First-principles data

Within r²SCAN, C_Si substitutional impurity at the Er3Si5(0001)∥Si(111) interface (1.3×10¹⁴ atoms/cm²) (remark: another sort of site lies lower; an idealized interface; this method failed its lab check) is found to have a ΦBn of 0.13 eV and a φB,p of 0.65 eV.
Within r2SCAN+rVV10 with HSE06 band edges, hexagonal MoP (0001)/trigonal Ge2Sb2Te5 (0001) (remark: this method failed a lab check: a barrier's change between two metals on one substrate) is found to have an n-type Schottky barrier height of 0.08 eV and a p-type Schottky barrier height of 0.26 eV.
Within r2SCAN with HSE06 band edges, NiSi2 on a ZnS (001) substrate (remark: this method failed a lab check: a barrier's change between two contacts on one III–V crystal; this method failed a lab check: a barrier's change between two nitrides or other such compounds on Si or Ge) is found to have an n-type Schottky barrier height of 1.56 eV and a p-type Schottky barrier height of 1.80 eV.
cubic LuPd (111)/orthorhombic SrCaGe (001) was studied in r2SCAN+rVV10 with HSE06 band edges (remark: this method failed a lab check: a barrier's change between two metals on one substrate), where its n-type Schottky barrier height equals 0.63 eV and its p-type Schottky barrier height equals 0.23 eV.
Zr3Au on β-Ga2O3(100) was studied in r2SCAN with HSE06 band edges (remark: this method failed its lab check), where its n-type Schottky barrier height equals 0.07 eV and its p-type Schottky barrier height equals 4.12 eV.
the 1L-WSe2/Si2Tb2O7 interface was studied in r2SCAN with hybrid band edges (remark: a learned potential made the glass; this method failed its lab check; 4f levels left out), where its conduction band offset (barrier for electrons) equals 2.011 eV and its valence band offset (barrier for holes) equals 3.469 eV.
ScNiSi on 6H-SiC(000-1) was studied in r2SCAN with HSE06 band edges (remark: this method failed its lab check), where its n-type Schottky barrier height equals 1.07 eV and its p-type Schottky barrier height equals 1.84 eV.
Nb3Te on a Si (111) substrate was studied in r2SCAN with HSE06 band edges (remark: this method failed its lab check), where its n-type Schottky barrier height equals 0.66 eV and its p-type Schottky barrier height equals 0.46 eV.
Within r2SCAN+rVV10 with HSE06 band edges, cubic NdSe (100)/zircon-type TaBO4 (110) (remark: this method failed a lab check: a barrier's change between two metals on one substrate; 4f levels left out) is found to have an n-type Schottky barrier height of 0.51 eV and a p-type Schottky barrier height of 4.78 eV.
P213 CoSi(111) on R-3m LiRhO2(0001) was studied in r2SCAN+rVV10 with HSE06 band edges (remark: this method failed a lab check: a barrier's change between two metals on one substrate), where its n-type Schottky barrier height equals 1.26 eV and its p-type Schottky barrier height equals 2.13 eV.
Fd-3m TiW(100) [bcc (100)] on Pm-3m BaSnO3(100) was studied in r2SCAN+rVV10 with HSE06 band edges (remark: this method failed a lab check: a barrier's change between two metals on one substrate), where its n-type Schottky barrier height equals -1.09 eV and its p-type Schottky barrier height equals 3.68 eV.
NiSi2 on 6H-SiC(000-1) was studied in r2SCAN with HSE06 band edges (remark: this method failed its lab check), where its n-type Schottky barrier height equals 1.08 eV and its p-type Schottky barrier height equals 1.83 eV. In the lab, NiSi2 on SiC (6H) shows a Schottky barrier for electrons of 0.4 eV (300 K, n-type, I-V).
Within r2SCAN+rVV10 with HSE06 band edges, cubic MgAg (111)/hexagonal CdS (10-10) (remark: this method failed a lab check: a barrier's change between two metals on one substrate) is found to have an n-type Schottky barrier height of 0.10 eV and a p-type Schottky barrier height of 2.09 eV.
ReSi on a CdTe (001) substrate was studied in r2SCAN with HSE06 band edges (remark: this method failed its lab check), where its n-type Schottky barrier height equals 0.53 eV and its p-type Schottky barrier height equals 0.71 eV.
Within r2SCAN+rVV10 with HSE06 band edges, cubic TbHg (110)/orthorhombic SrCaSi (001) (remark: this method failed a lab check: a barrier's change between two metals on one substrate; 4f levels left out) is found to have an n-type Schottky barrier height of 0.32 eV and a p-type Schottky barrier height of 0.52 eV.
NiGe(001) contact to Ge(001) with indium substituted for germanium at the interface (1.03×10¹⁴ atoms/cm²) was studied in r²SCAN (remark: the Fermi level reaches a band edge; an idealized interface; this method failed its lab check), where its ΦBn equals 0.39 eV and its φB,p equals -0.04 eV.
trigonal Sb2Te (0001)/rhombohedral RbLaS2 (0001) was studied in r2SCAN+rVV10 with HSE06 band edges (remark: this method failed a lab check: a barrier's change between two metals on one substrate), where its n-type Schottky barrier height equals 3.07 eV and its p-type Schottky barrier height equals 0.36 eV.
FePt3 on a 4H-SiC (0001) substrate was studied in r2SCAN with HSE06 band edges (remark: this method failed its lab check), where its n-type Schottky barrier height equals 1.84 eV and its p-type Schottky barrier height equals 1.30 eV.
Within r2SCAN+rVV10 with HSE06 band edges, bct In (101)/tetragonal AlInP2 (100) [zincblende (110)] (remark: this method failed a lab check: a barrier's change between two metals on one substrate) is found to have an n-type Schottky barrier height of 1.27 eV and a p-type Schottky barrier height of 0.91 eV.
Within r2SCAN with hybrid band edges, the 4H-SiC/Ge0.6Mg0.4O1.6 interface (remark: a learned potential made the glass; this method failed a lab check: barrier for electrons) is found to have a conduction band offset (barrier for electrons) of 0.125 eV.
Within r2SCAN with HSE06 band edges, K on an AlSb (001) substrate (remark: this method failed a lab check: a barrier's change between two contacts on one III–V crystal; this method failed a lab check: a barrier's change between two nitrides or other such compounds on Si or Ge) is found to have an n-type Schottky barrier height of 0.742 eV and a p-type Schottky barrier height of 0.830 eV.
Within r2SCAN+rVV10 with HSE06 band edges, trigonal Ta2C (0001)/tetragonal BaO2 (001) (remark: this method failed a lab check: a barrier's change between two metals on one substrate) is found to have an n-type Schottky barrier height of 3.01 eV and a p-type Schottky barrier height of 0.843 eV.
Within r2SCAN+rVV10 with HSE06 band edges, P63/mmc Tl(10-10) on R-3c Al6Ge5(10-11) (remark: this method failed a lab check: a barrier's change between two metals on one substrate) is found to have an n-type Schottky barrier height of 0.411 eV and a p-type Schottky barrier height of 0.397 eV.
the 1L-MoSi2N4/Ru (10-10) interface was studied in r2SCAN+rVV10 with HSE06 band edges (remark: this method failed a lab check: a barrier's change between two contacts, against spectra), where its n-type Schottky barrier height equals 0.162 eV and its p-type Schottky barrier height equals 2.215 eV.
Within r2SCAN+rVV10 with HSE06 band edges, the 1L-MoSi2N4/Ta (111) interface (remark: this method failed a lab check: a barrier's change between two contacts, against spectra) is found to have an n-type Schottky barrier height of -0.049 eV and a p-type Schottky barrier height of 2.426 eV.
Within r2SCAN with HSE06 band edges, Sb on an AlGaN2 (000-1) substrate (remark: this method failed its lab check) is found to have an n-type Schottky barrier height of 1.56 eV and a p-type Schottky barrier height of 2.62 eV.
CaSi on a Ga2AsP (110) substrate was studied in r2SCAN with HSE06 band edges (remark: this method failed a lab check: a barrier's change between two contacts on one III–V crystal; this method failed a lab check: a barrier's change between two nitrides or other such compounds on Si or Ge), where its n-type Schottky barrier height equals 1.00 eV and its p-type Schottky barrier height equals 0.81 eV.
Within r2SCAN+rVV10 with HSE06 band edges, inverse perovskite Ti3InN (110)/monoclinic La2SiO5 (010) (remark: this method failed a lab check: a barrier's change between two metals on one substrate) is found to have an n-type Schottky barrier height of 1.12 eV and a p-type Schottky barrier height of 5.12 eV.
ZrGe2 on a CdSe (0001) substrate was studied in r2SCAN with HSE06 band edges (remark: this method failed a lab check: a barrier's change between two contacts on one III–V crystal; this method failed a lab check: a barrier's change between two nitrides or other such compounds on Si or Ge), where its n-type Schottky barrier height equals -0.62 eV and its p-type Schottky barrier height equals 2.04 eV.
ScIr2 on a ZnO (0001) substrate was studied in r2SCAN with HSE06 band edges (remark: this method failed its lab check), where its n-type Schottky barrier height equals -0.43 eV and its p-type Schottky barrier height equals 2.93 eV.
TiN (001)/Ti-terminated PbTiO3 (100) was studied in r2SCAN+rVV10 with HSE06 band edges, where its n-type Schottky barrier height equals 0.46 eV.
Within r2SCAN+rVV10 with HSE06 band edges, tetragonal TiAl (101)/scheelite-type CaZnF4 (112) (remark: this method failed a lab check: a barrier's change between two metals on one substrate) is found to have an n-type Schottky barrier height of 1.51 eV and a p-type Schottky barrier height of 6.31 eV.